Calculated properties

At the r2SCAN level, SrScO(AsO4) (C2/c) shows a shear modulus of 37.3 GPa, a Young's modulus of 99.2 GPa, a Poisson ratio of 0.33, a density of 4.34 g/cm³, a hydrostatic bulk modulus of 95.3 GPa and a universal anisotropy index of 5.2.
At the HSE06 level, RuRh2Pd (R-3m) shows a computed band gap of 0.00 eV.
According to r2SCAN+rVV10, HfRh (Pm-3m) has a cohesive energy of 7.13 eV per atom.
At the HSE06 level, LiHfPtIn (F-43m) shows a computed least direct gap of 2.28 eV, a computed band gap with spin-orbit coupling of 1.41 eV and a computed least direct gap with spin-orbit coupling of 2.20 eV.
At the r2SCAN level, La2Pt2Ga (C2/c) shows an energy of formation of -1.12 eV/atom.
According to r2SCAN+U, CoAsO4 (I41md) has an electron mass (in the ab plane) of 0.68 m_e and an electron mass (along c) of 1.0 m_e.
At the r2SCAN level, La3NiAu3 (Imm2) shows an elastic constant (C44) of 0.1 GPa, an elastic constant (C55) of 12.5 GPa and an elastic constant (C66) of 29.2 GPa.
At the HSE12s level, SrVP2O8 (C2/m) shows a volume of 12.6 Å³/atom.